Simulation summary

NbMoTe4 in Pm | r2SCAN+rVV10 | formation energy per atom: -0.42 eV atom⁻¹
cadmium silicon phosphide (CdSiP₂) in Pna2₁, No. 33 | r2SCAN | atomic volume: 21.3 Å³ per atom
Be1 Se2 Zn1 in Cm, No. 8 | r2SCAN | elastic constant C11: 141 GPa | elastic constant C12: 31.8 GPa | elastic constant C13: 43.0 GPa | elastic constant C22: 130 GPa | elastic constant C23: 49.3 GPa | elastic constant C33: 128 GPa
O5 Sn2 Zn1 in Cmcm, No. 63, tin vacancy defect (VSn), in the growth limit that most favours this defect | r2SCAN with HSE06 band edges (remark: further charges may be stable) | formation energy at the VBM for charge state +2: 4.83 eV | formation energy at the VBM for charge state +1: 5.20 eV | formation energy at the VBM for charge state 0: 5.85 eV | formation energy at the VBM for charge state -1: 7.77 eV | formation energy at the VBM for charge state -2: 9.72 eV | formation energy at the VBM for charge state -3: 11.72 eV
Ag1 Al1 Cd2 O4 in I-4, No. 82 | HSE06 | calculated minimum direct band gap: 1.59 eV | calculated band gap in the presence of spin-orbit coupling: 1.36 eV
Na2K3Br5 in C2/m | HSE06 | calculated lowest direct band-gap energy E_dir: 5.404 eV
GeSnO4 in P21/c | PBEsol | electron effective mass: 0.19 m0
Au1 Nd1 Sb2 in P4/nmm, No. 129 | r2SCAN+rVV10 | elastic constant C11: 129 GPa | elastic constant C12: 57.7 GPa | elastic constant C13: 60.2 GPa | elastic constant C33: 98.2 GPa | elastic constant C44: 31.2 GPa | elastic constant C66: 45.1 GPa
Ba4 Ga4 Se12 Sn1 in P-42₁c, No. 114 | r2SCAN+rVV10 | electron effective mass: 0.95 m0
Sc4MgNi5 in P4/mmm | r2SCAN (remark: metallic, and in good metals electrons carry most of the heat) | Pugh's ratio B/G: 2.25 | P-wave velocity VP: 5.69 km/s | transverse elastic wave velocity vt: 3.01 km/s | mean sound speed: 3.36 km/s | Debye temperature θD: 404 K | κ_min: 1.1 W/m·K
EuIF in P4/nmm | r2SCAN+rVV10 | calculated bandgap energy: 1.34 eV
Al3 Ge2 O14 Sb1 Sr3 (01-11) in P321, No. 150, O-terminated, with Sr beneath and, on the other side, O-terminated, with Al beneath | r2SCAN | γ_avg: 1.54 J/m2 | mean direction-averaged surface stress (tensile positive): 0.6 N/m
film of hexagonal CdS (0001)A on rhombohedral MoS₂ (0001) | r2SCAN+rVV10 | W_sep: 0.35 J/m2 | d_min (film–substrate): 3.14 Å | interfacial dipole shift: 0.32 eV
Al3 Pt1 Ti2 in R-3m, No. 166 | r2SCAN | lowest optical phonon frequency at Γ (imaginary shown as negative): 96.70 cm^-1
Cs1 Te3 Tm1 Zn1 in Cmcm, No. 63, antisite zinc on the thulium sublattice (ZnTm) | r2SCAN+rVV10 with HSE06 band edges (remark: further charges may be stable) | no-phonon line energy for electron trapping by the defect in charge state 0: 1.63 eV | Franck–Condon shift for electron capture at charge 0: 0.32 eV | mean phonon energy of the q → q − 1 electron-capture transition with q = 0: 14 meV | lower limit of the Huang-Rhys parameter for electron capture at q = 0: 22.3 | classical barrier for electron capture by multiphonon emission at a center of charge 0: 1.36 eV | peak photon energy emitted if electron capture by the 0 charge state is radiative: 1.31 eV
Nb2 Rh1 Ti1 in P4mm, No. 99 | r2SCAN | formation energy per atom: -0.34 eV atom⁻¹
Cr3 Rh4 in C2/m, No. 12 | PBEsol | electronic density of states near the Fermi level (within about 0.2 eV): 1.159 states/eV per atom
Au1 La1 S1 Te1 in R-3m, No. 166 | r2SCAN+rVV10 | elastic constant C11: 105 GPa | elastic constant C12: 68.8 GPa | elastic constant C13: 26.8 GPa | elastic constant C33: 41.3 GPa | elastic constant C44: 5.2 GPa | elastic constant C14: 0.0 GPa
ordered Ba₀.₅Ca₀.₅AgAs in P-3m1, No. 164 | r2SCAN+rVV10 | shear elastic modulus: 35.3 GPa | E-modulus: 88.1 GPa | transverse contraction ratio: 0.25 | ρ: 6.16 g/cm³ | bulk modulus (K): 54.8 GPa | universal elastic anisotropy (AU): 0.73
L21 Co₂FeAl, gallium-for-aluminum substitution (GaAl), substituted fraction x = 1/8 | HLE17 | electronic density of states near the Fermi level (within about 0.4 eV): 0.301 states/eV per atom | spin polarisation of the electronic states near the Fermi level: 5.99 % | total spin moment ms of the cell: 39.99 Bohr magnetons | maximum local spin moment: 2.892 Bohr magnetons
Cu2 Lu1 O2 Sc1 Se2 in P4mm, No. 99 | r2SCAN | electron mass m* in the basal (ab) plane: 3.2 m0 | electron effective mass along [001]: 0.72 m0
MgO in Pm-3m | r2SCAN | average volume of magnesium atoms by Bader partitioning: 4.7 Å^3 | average volume of oxygen atoms by Bader partitioning: 13.3 Å^3
Al1 Cu3 Ga4 N4 V12 in P1, No. 1 | r2SCAN | formation energy per atom: -0.72 eV atom⁻¹
Pt4 Sc1 Sr2 Zn3 in P-4m2, No. 115 | r2SCAN | optical dielectric constant (real part, 633 nm): -5.5 | imaginary permittivity ε″ at 633 nm: 15